[HSE06+BSE] SO2 in Aea2: exciton binding energy (lowest direct state) = 3.492 eV, optical gap (lowest bright exciton) = 1.448 eV
[HSE06+BSE] beryllium calcium oxide (BeCaO2) in I-42d, No. 122, +0.5% (001) biaxial strain: exciton binding energy (lowest direct state) = 0.842 eV, optical gap (lowest bright exciton) = 6.014 eV, spectral reflectance at 589 nm = 10.25 %, n at 589 nm = 1.942
[HSE06+BSE] Na2AlBO4 in I-4: exciton binding energy (lowest direct state) = 1.036 eV, refractive index n at 589 nm with electron-hole interaction = 1.651
[G0W0+BSE] Rb2TlPO4 in Imm2, on the lattice of K2TlPO4: exciton binding energy (lowest direct state) = 0.887 eV, optical gap (lowest bright exciton) = 5.223 eV, refractive index n at 589 nm with electron-hole interaction = 1.887
[HSE06+BSE] Cs2SrS2O8 in R-3m: exciton binding energy (lowest direct state) = 1.108 eV, refractive index n at 589 nm with electron-hole interaction = 1.702
[HSE06+BSE] SiCl4 in I-42m, on the lattice of SiBr4: exciton binding energy (lowest direct state) = 3.183 eV, optical gap (lowest bright exciton) = 5.149 eV, refractive index n at 589 nm with electron-hole interaction = 1.579
[G0W0+BSE] ScTaO4 in I41md: exciton binding energy (lowest direct state) = 0.543 eV, optical gap (lowest bright exciton) = 5.076 eV, refractive index n at 589 nm with electron-hole interaction = 2.237
[G0W0+BSE] NaS2TaO7 in Cmcm, No. 63: exciton binding energy (lowest direct state) = 0.981 eV, optical gap (lowest bright exciton) = 3.787 eV, spectral reflectance at 589 nm = 10.26 %, n at 589 nm = 1.943
[HSE06+BSE] monoclinic BaCO3 in P21/m: exciton binding energy (lowest direct state) = 2.335 eV, refractive index n at 589 nm with electron-hole interaction = 1.767; vs experiment: BaCO3 (Pnma): refractive index 1.6 (pigment)
[HSE06+BSE] Sr2AlO3H in I4mm: exciton binding energy (lowest direct state) = 0.640 eV, optical gap (lowest bright exciton) = 5.237 eV, refractive index n at 589 nm with electron-hole interaction = 2.047
[HSE06+BSE] double perovskite TaAlSr2O6: exciton binding energy (lowest direct state) = 0.943 eV, refractive index n at 589 nm with electron-hole interaction = 2.059
[HSE06+BSE] C8H10P2 in P21/c, at 2 GPa: exciton binding energy (lowest direct state) = 1.632 eV, optical gap (lowest bright exciton) = 2.909 eV
[HSE06+BSE] CsO4I in F-43m, No. 216: exciton binding energy (lowest direct state) = 3.468 eV, optical gap (lowest bright exciton) = 2.676 eV
[HSE06+BSE] magnesium lithium vanadium oxide (MgLiVO4) in Cmcm, No. 63, external pressure of 5 GPa: exciton binding energy (lowest direct state) = 1.893 eV, optical gap (lowest bright exciton) = 3.469 eV, refractive index n at 589 nm with electron-hole interaction = 2.034
[G0W0+BSE] AgCN in R3m, +0.5% biaxial strain in the (11-20) plane: exciton binding energy (lowest direct state) = 1.024 eV, optical gap (lowest bright exciton) = 5.027 eV, refractive index n at 589 nm with electron-hole interaction = 1.877; vs experiment: unstrained AgCN (R3m): refractive index 1.94 (at 589 nm, greatest principal value)
[HSE06+BSE] scheelite-type SrMoO4 in I41/a, +1.5% biaxial strain in the (001) plane: exciton binding energy (lowest direct state) = 1.777 eV, optical gap (lowest bright exciton) = 3.813 eV, refractive index n at 589 nm with electron-hole interaction = 2.014; vs experiment: unstrained SrMoO4 (I41/a): refractive index 1.91 (at 589 nm)
[HSE06+BSE] sodium scandium chloride (Na3ScCl6) in R-3, No. 148, lattice parameters set to Na3LuCl6 values: exciton binding energy (lowest direct state) = 2.141 eV, optical gap (lowest bright exciton) = 4.095 eV, refractive index n at 589 nm with electron-hole interaction = 1.833
[G0W0+BSE] ZrSi2O6 in P-31m, No. 162: exciton binding energy (lowest direct state) = 0.773 eV, refractive index n at 589 nm with electron-hole interaction = 2.002
[HSE06+BSE] Sr2TeI2 in P-3m1, No. 164, +2% (0001) biaxial strain, out-of-plane dimension fixed: exciton binding energy (lowest direct state) = 0.645 eV, optical gap (lowest bright exciton) = 3.480 eV, refractive index n at 589 nm with electron-hole interaction = 2.348
[HSE06+BSE] NbS2H in R3m, sheet, 1 layer: exciton binding energy (lowest direct state) = 0.704 eV, optical gap (lowest bright exciton) = 3.002 eV